Simulation summary

With r2SCAN+rVV10, we obtain for Cs3Rh2Br9 (P63/mmc) a distance to the convex hull of 0.0 meV per atom, a cohesive energy (E_coh) of 3.20 eV per atom and a ρ_calc of 4.93 g/cc.
With rVV10, we obtain for Ga4Se3S (P63mc) (+2.4% isotropic strain within the (0001) plane) a lowest zone-center optical phonon frequency (negative if imaginary) of 12.93 cm⁻¹.